DFT results

1. CaCo2In9 [P6/mmm]: r2SCAN convex hull distance ΔE_hull 51 meV atom⁻¹, cohesive energy per atom 2.87 eV per atom, Fermi-level density of states 0.31 per eV per atom, bare linear specific-heat coefficient γ_b 8.8 mJ/(mol K²), crystal density 7.22 g/cc
2. monoclinic V5Mo7 [C2/m]: PBEsol+DMFT Sommerfeld coefficient γ 21.10 mJ/(mol K²)
3. orthorhombic SrAl2Se4 [Cccm]: r²SCAN+rVV10 phonon entropy at 50 K 31.5 J/(mol K), phonon entropy at 100 K 88.9 J/(mol K), phonon entropy at 200 K 177.1 J/(mol K), phonon entropy at 298 K 238.7 J/(mol K), phonon entropy at 600 K 354.9 J/(mol K), phonon entropy at 1000 K 443.1 J/(mol K)
4. Y2ScZrP4 [P2/m]: r2SCAN convex hull distance ΔE_hull 8 meV atom⁻¹, cohesive energy per atom 5.68 eV per atom, Fermi-level density of states 0.20 per eV per atom, bare linear specific-heat coefficient γ_b 3.84 mJ/(mol K²), crystal density 4.42 g/cc